Simulation summary

Task: estimate the r2SCAN result for MgCu2-type ScAl2.
Answer: ΔHf -0.53 eV per atom
When it is measured, the formation enthalpy is -141.6 kJ/mol (reaction calorimetry).

Task: estimate the r2SCAN+rVV10 result for Bi1 Sb2 Te3 (P-3m1).
Answer: ΔHf -0.16 eV per atom

Task: estimate the r2SCAN result for Ta3Co3C (Fd-3m).
Answer: ΔHf -0.30 eV per atom

Task: estimate the optB88-vdW result for Cu1 Pd1 Se4 (P2/m) (remark: doubtful: it includes the strain energy of another functional's geometry).
Answer: ΔHf -0.16 eV per atom

Q: What does rVV10 give for YLuAt6 (Amm2)?
A: The ΔHf is -1.26 eV per atom.

Task: estimate the MACE-MPA-0+D3(BJ) (machine-learned potential) result for Hf1 S6 Zr2 (P-31m).
Answer: ΔHf -1.66 eV per atom

Task: estimate the PBEsol result for Ag2Tl (Cmcm).
Answer: ΔHf 0.08 eV per atom

Task: estimate the r2SCAN result for Sc3MgIr4 (Im-3m).
Answer: ΔHf -0.96 eV per atom

Q: What does r2SCAN give for Au1 Ni2 Te3 (P-3m1)?
A: The ΔHf is -0.11 eV per atom.

Task: estimate the r2SCAN+rVV10 result for silicon monoselenide (C2/m).
Answer: ΔHf -0.28 eV per atom

Q: What does LDA give for Be1 Sb2 Si1 (I-42d)?
A: The ΔHf is 0.08 eV per atom.

Q: What does BEEF-vdW give for Mo5 Pt3 (Cmmm)?
A: The ΔHf is -0.17 eV per atom.

Task: estimate the r2SCAN result for Al1 Pd6 Se2 (I4mm).
Answer: ΔHf -0.45 eV per atom

Task: estimate the r2SCAN+rVV10 result for Ag2 Br2 Cd1 S1 (Cmc2_1).
Answer: ΔHf -0.50 eV per atom

Q: What does r2SCAN+rVV10 give for Te4 Y3 (C2/m)?
A: The ΔHf is -1.64 eV per atom.

Q: What does r2SCAN give for C1 P1 Ti2 (P6_3/mmc)?
A: The ΔHf is -1.16 eV per atom.